GaSb$_5$ (P3m1) was studied in r2SCAN+rVV10, where its total spin moment per formula unit equals 0.00 μB. Within DFT-PBEsol, TiP$_2$ (Pnma) is found to have a total spin moment of 0.00 μB/formula unit. Ba$_2$AuBi (Fm$\bar{3}$m) was studied in optB86b-vdW, where its magnetic moment per formula unit equals 0.00 μB. NaMnF$_4$ (P2$_1$/c) was studied in r2SCAN+U+rVV10 (remark: the magnetic order is undecided), where its total magnetic moment equals 4.00 μB/formula unit.